Computed values

r2SCAN meta-GGA gives V<sub>5</sub>Al<sub>3</sub> in I4/mmm (remark: With all its spins parallel, the crystal lies 13 meV per spin above this order in r2SCAN, which is far less than in the model. So its spins don't follow the model, and none of these values can be relied on) a Neel temperature of 217 K, a mean field temperature of 445 K, a Curie Weiss temperature of -257 K, a magnon bandwidth of 696 meV, a fastest magnon speed of 130 km/s and a slowest magnon speed of 81 km/s. r2SCAN meta-GGA predicts that La2Ir3AuAs4 in P-4m2 has a volume of 19 Å³/atom. r²SCAN+rVV10 gives TiN(100)/rhombohedral InSe(0001) a shortest distance across of 3.03 Å and an interface dipole of -1.33 eV. r²SCAN+SOC predicts that mobile holes (h⁺) in MgInGaTe<sub>4</sub> in I-4 has a Seebeck coefficient at 900 K (doping 1e+18 per cm³) of 649 μV/K, a Seebeck coefficient at 900 K (doping 1e+19 per cm³) of 452 μV/K, a Seebeck coefficient at 900 K (doping 1e+20 per cm³) of 260 μV/K and a Seebeck coefficient at 900 K (doping 1e+21 per cm³) of 106 μV/K.